[r²SCAN+U] orthorhombic ZnMnSiO4(110) surface (space group Cmcm, #63), outermost layer a half layer of Mn, subsurface 3 O, from the bulk band edges: valence band maximum below the vacuum level = 4.47 eV
[HSE06] tetragonal MgGa2GeN4(110) surface (space group I-42m, #121), outermost layer N, subsurface 2 Ga, from the bulk band edges: valence band maximum below the vacuum level = 6.93 eV
[TASK] monoclinic ZrPt2S2Se4 (space group Cm, #8), 2D sheet, 2 ML (remark: doubtful): valence band maximum below the vacuum level = 5.92 eV
[HSE06] tetragonal Ca3Mn2Si3O12(110) surface (space group I41/a, #88), outermost layer a half layer of O, subsurface 3 O, from the bulk band edges: valence band maximum below the vacuum level = 6.78 eV
[HSE06] trigonal La6ZnGe2S14(10-10) surface (space group P3, #143), outermost layer a half layer of Zn, subsurface S, from the bulk band edges: valence band maximum below the vacuum level = 5.72 eV
[r2SCAN] rhombohedral Ba2MgB6O12(0001) surface (space group R-3, #148), outermost layer Ba, subsurface B3O6, from the bulk band edges: valence band maximum below the vacuum level = 5.55 eV
[r2SCAN] monoclinic CaNb2O6(010) surface (space group C2/m, #12), 7.6-Å-thick slab: valence band maximum below the vacuum level = 6.87 eV
[LDA] monoclinic SbAsO3 (space group P21/c, #14), 2D sheet, 2 ML: valence band maximum below the vacuum level = 6.10 eV